Simulation summary

[RPBE] C15 SrPd2: unit cell volume = 516.0 Å³, number of formula units Z = 8
[DFT-r2SCAN] V6PdGe in #200: unit cell volume = 109.8 Å³, number of formula units Z = 1
[DFT-HSE06] Zr2Zn in #139: unit cell volume (Z = 2) = 123.5 Å³
[r2SCAN+rVV10] mercuric iodate in #143: unit cell volume = 526.3 Å³, number of atoms in the cell = 36
[r2SCAN+U] Tl2PuO2F4 in #12: unit cell volume = 320.2 Å³, number of atoms in the cell = 18
[MACE-MPA-0 (machine-learned potential)] In2MnSnS4 in #121: unit cell volume = 414.7 Å³, number of formula units Z = 2, volume per atom = 25.92 Å³
[MS0] iron monosilicide in #221: unit cell volume (2 atoms) = 20.28 Å³
[r2SCAN+U] MnGe2O6 in #136: unit cell volume = 167.6 Å³, number of atoms in the cell = 18
[DFT-r2SCAN] K2Lu(CO3)(PO4) in #11: unit cell volume (24 atoms) = 392.9 Å³, volume per atom = 16.37 Å³
[PET-OMat-S (machine-learned potential)] ordered In0.5Ga0.5N in #8: unit cell volume (16 atoms) = 221.3 Å³
[DFT-r2SCAN] GdThSbO2 in #64: unit cell volume (40 atoms) = 804.8 Å³, volume per atom = 20.12 Å³
[PET-OMat-S (machine-learned potential)] zinc sulfide in #194: unit cell volume = 67.45 Å³, number of formula units Z = 2